DFT results

With r2SCAN+rVV10, we obtain for orthorhombic BeCs2Te2 (#72) a computed least direct gap of 2.78 eV and a computed band gap with spin-orbit coupling of 2.70 eV.